Simulation summary

La6IrO12 [R-3, No. 148] | r2SCAN and HSE06 | largest ωLO among the polar modes: 639 cm-1